Calculated properties

When Nb4Fe3CoSb4 [P-43m] is calculated with r2SCAN, the modulus of elasticity in shear is 84 GPa and the E is 217 GPa.

When Y5Pd4Au [P4/mmm] is calculated with r2SCAN, the first-neighbor distance r(Y–Pd) is 3.03 Å and the first-neighbor distance r(Y–Au) is 3.08 Å.

We ran r2SCAN on Fe4V [#87] and found that its nearest-neighbour spacing d(Fe–Fe) is 2.48 Å and its first-neighbor distance r(V–Fe) is 2.51 Å.

When holes in Ga4SbAs3 [P-43m] is calculated with r²SCAN + spin-orbit coupling (remark: The undoped crystal's own electrons and holes change the coefficient by 10 μV/K or more up to 10¹⁸ per cm³ at 600 K and up to 10¹⁹ at 900 K, and the second set's often at heavier doping and lower temperature too. Those values, of which some even have their sign reversed, hang on the gap, and on giving electrons and holes the same relaxation time. r2SCAN usually makes a gap too narrow. HSE06 gives these bands a gap of 0.69 eV), the maximum S²σ/τ at 300 K for abs(S) ≥ 100 μV/K is 4.9 ×10¹⁰ W/(m K² s), the maximum S²σ/τ at 600 K for abs(S) ≥ 100 μV/K is 20 ×10¹⁰ W/(m K² s) and the maximum S²σ/τ at 900 K for abs(S) ≥ 100 μV/K is 45 ×10¹⁰ W/(m K² s).